| Crystal | Symmetry | Functional | Remark | Result |
|---|---|---|---|---|
| eskolaite (Cr₂O₃) | - | SevenNet-0 (machine-learned potential) | not the ground state | cell volume (hexagonal axes) 308.6 Å³; number of formula units Z 6; volume per atom 10.29 Å³ |
| Ta6W4Al5 | Cmmm | PBE | - | cell volume (Z = 2) 493.2 Å³ |
| EuS₃ (europium sulfide) | P4̄2₁m | r2SCAN+D3 | - | cell volume 168.2 Å³; number of formula units Z 2; volume per atom 21.03 Å³ |
| In₃GaTe₄ (indium gallium telluride) | I4̄2m | LDA | - | cell volume 456.9 Å³; number of formula units Z 2 |
| FeAuF₆ (iron gold fluoride) | R3̄ | r2SCAN+rVV10 | doubtful: it relaxed to a cell whose proportions differ from the given one's by over 8% | cell volume (hexagonal axes) 308.3 Å³; number of formula units Z 3; volume per atom 12.85 Å³ |
| CsNa₂RhCl₆ (cesium sodium rhodium chloride) | R3̄ | LDA | - | cell volume (hexagonal axes) 846.0 Å³; number of atoms in the cell 30; volume per atom 28.20 Å³ |
| CeTl₂P₂S₇ | P2₁/c | LDA | - | cell volume 1111 Å³; number of formula units Z 4; volume per atom 23.14 Å³ |
| MgAuCu2 | I-4m2 | PBEsol | - | cell volume (8 atoms) 113.4 Å³ |
| Cs₃TaS₄ (cesium tantalum sulfide) | I4̄2m | HSE06 | - | cell volume 730.3 Å³; number of formula units Z 2 |
| AlB2-type WB2 | P6/mmm | PBEsol | - | cell volume (Z = 1) 26.05 Å³ |
| NaYSe2 | C2/m | r²SCAN | - | cell volume 1006 Å³; number of atoms in the cell 40; volume per atom 25.14 Å³ |
| ordered PtGe₀.₅Si₀.₅ | Pmn2₁ | PBEsol | - | cell volume (8 atoms) 124.2 Å³; volume per atom 15.53 Å³ |